We ran r²SCAN+rVV10 with HSE06 band edges on the hexagonal CdSe(11-20)/PbTe(100) interface and found that its valence offset (film less substrate) is -1.02 eV and its conduction offset (film less substrate) is 0.0517 eV.
When NbVIr6 (P-6m2) is calculated with r2SCAN meta-GGA, the electrons per atom (filled shells, Nb 4d) is 4.2, the band centre from the Fermi level (filled shells, Nb 4d) is -3.61 eV, the electrons per atom (filled shells, V 3d) is 3.8, the band centre from the Fermi level (filled shells, V 3d) is -2.40 eV, the electrons per atom (filled shells, Ir 5d) is 7.8 and the band centre from the Fermi level (filled shells, Ir 5d) is -3.74 eV.
When intermetallic TiMn4Sn (F-43m) is calculated with r2SCAN meta-GGA, the interband ε2 (0.5 eV) is 79, the interband ε2 (0.75 eV) is 54, the interband ε2 (1 eV) is 41, the interband ε2 (1.25 eV) is 42, the interband ε2 (1.5 eV) is 42 and the interband ε2 (2 eV) is 28.
When Li4GdTcO6 (C2) is calculated with HSE06 hybrid DFT, the computed least direct gap is 1.92 eV.
When intermetallic HfPdCoGa (F-43m) is calculated with HSE06 hybrid DFT (remark: without LO-TO splitting), the highest zone-center phonon frequency is 187 cm⁻¹.
When Sr2Pt6AlP (R-3m) is calculated with r2SCAN meta-GGA, the reflectance (450 nm) is 48 %, the reflectance (550 nm) is 51 %, the reflectance (633 nm) is 51 % and the reflectance (650 nm) is 51 %.
We ran HSE06+SOC on holes in CaSb2O4 (C2/m) and found that its highest power factor over relaxation time (300 K) is 6.8 ×10¹⁰ W/(m K² s), its highest power factor over relaxation time (600 K) is 16 ×10¹⁰ W/(m K² s) and its highest power factor over relaxation time (900 K) is 29 ×10¹⁰ W/(m K² s).
When Sr2BiInSe5 (strontium bismuth indium selenide) (Cmc21) is calculated with r²SCAN+rVV10, the mean Bader charge (Sr) is 1.54 e, the mean Bader charge (Bi) is 1.14 e, the mean Bader charge (In) is 1.08 e and the mean Bader charge (Se) is -1.06 e.
When V2PtN (vanadium platinum nitride) (R-3m) is calculated with r2SCAN meta-GGA, the unscreened plasma energy of free electrons is 5.04 eV, the least unscreened plasma energy over polarisations is 3.04 eV, the lowest plasmon is 11.55 eV, the plasmonic quality −ε1/ε2 at 633 nm is 0.12, the sunlight absorbed by an opaque piece is 35 % and the daylight through a 10 nm film is 16 %.
When Nb2Se3(10-1) grown on monoclinic HfZrO4(001) [ferroelectric hafnia (100)] is calculated with r²SCAN+rVV10, the shortest distance across is 2.15 Å and the interface dipole is -0.07 eV.
When intermetallic Cr4Ga (I4/m) is calculated with MACE-MPA-0 (machine-learned potential), the lowest optical phonon at the zone centre (negative if imaginary) is 173.8 cm⁻¹.
We ran r2SCAN meta-GGA on SrAu9Al3 (C2/m) and found that its reflectance (450 nm) is 62 %, its reflectance (550 nm) is 68 %, its reflectance (633 nm) is 72 % and its reflectance (650 nm) is 73 %.
We ran r²SCAN+rVV10 on Hf3Te2(001) grown on K2Se3(010) (remark: this method failed a lab check: work of separation) and found that its work of separation is 0.30 J/m².
We ran HSE06+SOC on electrons in GaAs (P42/mnm) and found that its highest power factor over relaxation time (with a coefficient of at least 100 microvolt per K, 300 K) is 4.2 ×10¹⁰ W/(m K² s), its highest power factor over relaxation time (with a coefficient of at least 100 microvolt per K, 600 K) is 15 ×10¹⁰ W/(m K² s) and its highest power factor over relaxation time (with a coefficient of at least 100 microvolt per K, 900 K) is 70 ×10¹⁰ W/(m K² s).
When K3AgMg2Cl9 (potassium silver magnesium chloride) (C2/m) is calculated with r²SCAN+rVV10, the energy above hull is 59 meV/atom, the cohesive energy is 3.33 eV/atom and the density is 2.66 g/cm³.
We ran r2SCAN meta-GGA on the (110) surface of Y5Ru2 (C2/c) (ending in Y over Ru) and found that its work function is 2.9 eV.
We ran r²SCAN+rVV10 on C10H8Br2N2Pb (C2/c) and found that its formation energy is -0.1 eV per atom.
When amorphous TaNiSi alloy (atomic ratio Ta:Ni:Si = 76:12:12) is calculated with r2SCAN meta-GGA (remark: a learned potential made the glass), the Kubo-Greenwood resistivity at 300 K is 169 μΩ cm.
We ran r2SCAN meta-GGA on Sr2AlSi (strontium aluminum silicide) (Amm2) and found that its mean Bader basin volume (Sr) is 22.7 Å³, its mean Bader basin volume (Al) is 32.6 Å³ and its mean Bader basin volume (Si) is 44.2 Å³.
We ran HSE06 hybrid DFT on Hf2Nb2WC5 (hafnium niobium tungsten carbide) (R3m) (+0.8% (0001) biaxial strain) and found that its computed band gap is 0.0 eV.
We ran r2SCAN meta-GGA on intermetallic Sc3Ni (Pnma) and found that its colour CIELAB (L*) is 77, its colour CIELAB (a*) is 1, its colour CIELAB (b*) is 2 and its colour CIELAB (C*) is 2.
When C18H16N2O4 (P-1) (pressurized to 4.5 GPa) is calculated with HSE06+D3(BJ), the computed smallest direct gap is 3.271 eV and the hole mass (harmonic mean over directions) is 2.563 m_e.
We ran HSE06 hybrid DFT on Rb2Cu2Si8O19 (P21/m) and found that its sizes of the largest moments within atomic spheres (Cu) is 0.76 μB.
When Ca2Cu6Ge5 (calcium copper germanide) (I4/mmm) is calculated with r2SCAN meta-GGA, the plasma frequency is 5.26 eV, the rms Fermi velocity is 7.29 ×10⁵ m/s, the resistivity times mean free path is 13.6 ×10⁻¹⁶ Ω m², the lowest plasma frequency is 4.41 eV, the highest plasma frequency is 5.63 eV and the resistivity times mean free path along best axis is 11.9 ×10⁻¹⁶ Ω m².